First-principles data

With r²SCAN, we obtain for TaNbCu3Ag3 (P4mm) a cell volume V (8 atoms) of 121.2 Å³.
With PET-OMAD-S (machine-learned potential), we obtain for Zr4CN3 (Pm-3m) a volume of the unit cell (8 atoms) of 96.08 Å³.
Calculations on SrCaF4 (I41/amd) with HSE06 yield a cell volume of 359.2 Å³ and a number of atoms in the cell of 24.
With PET-OMat-S (machine-learned potential), we obtain for Al3GaPAs2Sb (P1) a unit-cell volume (8 atoms) of 195.0 Å³.
With r2SCANh, we obtain for Yb2ScTaO6 (P21/c) a unit cell volume of 244.0 Å³ and a number of atoms in the cell of 20.
Calculations on CuAlBr4 (I-4) with r²SCAN yield a cell volume of 354.3 Å³ and a number of formula units Z of 2.
Calculations on Ca2Fe2Ge2C (C2/m) with r²SCAN yield a cell volume of 240.1 Å³ and a number of formula units Z of 2.
Calculations on NiIrGe2 (Pmn21) with r2SCAN+rVV10 yield a unit cell volume (8 atoms) of 115.5 Å³.
Calculations on Co2BeZn (P-6m2) with r²SCAN yield a conventional cell volume of 42.92 Å³, a number of formula units Z of 1 and a volume per atom of 10.73 Å³.
With r²SCAN, we obtain for Pd4Pt2Zn (C2/m) a volume of the conventional unit cell of 206.6 Å³ and a number of formula units Z of 2.
With r²SCAN, we obtain for BiAs3Se6 (P21/m) a cell volume V of 537.9 Å³ and a number of formula units Z of 2.
With PET-OMAD-S (machine-learned potential), we obtain for stannite Ag2ZnGeS4 a unit cell volume of 333.8 Å³ and a number of atoms in the cell of 16.